r2SCAN+rVV10 predicts that trigonal PdAgCsCl₆ [P312, #149] has a volume of the unit cell (9 atoms) of 286.0 Å³.

SevenNet-0 (machine-learned potential) gives antiperovskite AlYb₃C a volume of the conventional unit cell (5 atoms) of 127.7 Å³ and a volume per atom of 25.54 Å³.

rev-vdW-DF2 gives monoclinic SnZrS₃Se [Cm, #8] a volume of the conventional unit cell (Z = 4) of 571.6 Å³.

DFT (r2SCAN) gives tetragonal Ag₅ScY₄ [P4/mmm, #123] a volume of the conventional unit cell (Z = 1) of 229.9 Å³.